Ag6Mn3Cl14 (space group P3, no. 143) | HSE | calculated band gap in one spin channel: 4.19 eV
KRaEuWO6 (space group F-43m) | r²SCAN | effective mass of electrons: 5.00 m_0